Calculated properties

- Fe14IrGa (Cmmm): r2SCAN average QTAIM charge of Fe 0.09 e, average QTAIM charge of Ir -1.24 e, average QTAIM charge of Ga -0.02 e
- ordered Mg0.5Hg0.5Se (P3m1), native Se interstitial: r²SCAN+rVV10 with HSE06 band edges charge-state transition level (+2/+1) referenced to the VBM 0.35 eV, charge-state transition level (+2/+1) under the CBM 0.80 eV, charge-state transition level (+1/0) referenced to the VBM 0.41 eV, charge-state transition level (+1/0) under the CBM 0.73 eV